## cinnabar-type mercury selenide (space group No. 154), In_Hg center, in the growth environment that most promotes this defect
r2SCAN+rVV10 with HSE06 band edges results
remark: further charges may be stable
formation energy with Fermi level in mid gap: 0.06 eV

## Cs₂RbCoH₆ (space group No. 225)
DFT-r2SCAN results
electron density of states mass: 3.2 m_e
effective density of conduction states at 300 K: 1.5e+20 per cm³
distance to the next conduction band: 0.65 eV
hole density of states mass: 48 m_e
effective density of valence states at 300 K: 8.5e+21 per cm³
distance to the next valence band: 0.00 eV

## Lu₂CuB₄O₁₀ (space group No. 14)
r2SCAN shifted to the HSE06 gap results
onset of direct absorption at 1 per μm: 4.00 eV
computed onset above band gap: 0.13 eV
onset of direct absorption at 10 per μm: 5.01 eV
direct absorption at 589 nm: 0.00 per μm
efficiency of an ideal solar cell 0.5 μm thick by direct absorption: 0.0 %

## AgLaPtAu (space group No. 160)
DFT (LDA) results
density of states within about 0.2 eV of the Fermi level: 0.352 states/eV per atom
mean Fermi velocity: 6.179 10⁵ m/s

## Ba2La2CoW2O12 (space group R-3m)
r2SCAN+U results
nearest neighbours (W–O): 1.85 Å
nearest neighbours (Co–O): 2.05 Å
nearest neighbours (La–O): 2.62 Å
nearest neighbours (Ba–O): 2.80 Å

## P-3m1 La2O3(01-11) on F-43m BeSe(110)
r2SCAN+rVV10 results
work of separation: 0.811 J/m²
shortest distance across: 1.48 Å
interface dipole: -1.40 eV

## Cd(HF)(AsF₆)₂ (space group No. 14), In_Cd center, in the growth environment that most promotes this defect
r2SCAN with HSE06 band edges results
formation energy with Fermi level in mid gap: -0.35 eV

## LiLa(CN₂)₂ (space group No. 11)
evGW0 from r2SCAN results
least direct gap by evGW0: 5.66 eV

## Pt2AuS4 (space group P2/m)
DFT-r2SCAN results
energy above hull: 58 meV/atom
cohesive energy: 4.13 eV/atom
density: 8.80 g/cm³
formation energy with spin-orbit coupling: -0.330 eV/atom

## Ba₂Mg₄InSn₃ (space group No. 115)
DFT-r2SCAN results
remark: metallic, and in good metals electrons carry most of the heat
longitudinal sound speed: 3.76 km/s
transverse sound speed: 2.05 km/s
mean sound speed: 2.28 km/s
Debye temperature: 221 K
minimum lattice thermal conductivity: 0.46 W/(m K)

## BaRuSn₃ (space group No. 107)
DFT-r2SCAN results
interband ε2 (0.5 eV): 56
interband ε2 (0.75 eV): 33
interband ε2 (1 eV): 29
interband ε2 (1.25 eV): 38
interband ε2 (1.5 eV): 23
interband ε2 (2 eV): 13

## Mo₃W₃Ge₂ (space group No. 155), superlattice with a 1 + 1 repeat
LAK results
energy of formation: 0.03 eV/atom